{"compound": "La2IrAgGe4", "space_group": "Amm2", "method": "r2SCAN", "unit cell volume [Å³]": 345.6, "number of atoms in the cell": 16}
{"compound": "Rb2K2AuBr2Cl", "space_group": "P2/m", "method": "r2SCAN", "unit cell volume [Å³]": 302.9, "number of atoms in the cell": 8}